| Compound | Space group | Theory | Result |
|---|---|---|---|
| YIr4In | F-43m | HSE | calculated band gap 0.00 eV |
| In1 O3 Y1 | P6_3/mmc | r²SCAN | electrons per atom (filled shells, O 2p) 5.0; band centre from the valence band top (filled shells, O 2p) -1.63 eV |